First-principles data

DFT (PBEsol) predicts that germanium replacing aluminum in trigonal ZnAl2SnO6 (P-3m1) (1 in 8) has a calculated HOMO-LUMO energy gap ΔEHL of 0.000 eV.
r²SCAN+D3(BJ) gives oxygen replacing nitrogen (site 1 of 3) in monoclinic In2Al2N3As (Pm) (16.7% O) a calculated HOMO-LUMO energy gap ΔEHL of 0.000 eV.
DFT (PBEsol) gives monoclinic Ge4CoSi11 (Cm) (far pair) a calculated HOMO-LUMO energy gap ΔEHL of 0.000 eV.
WC predicts that a neutral As vacancy (site 2 of 4) in In4AlPAs4 (Cm) (30-atom cell) has a calculated HOMO-LUMO energy gap ΔEHL of 0.000 eV.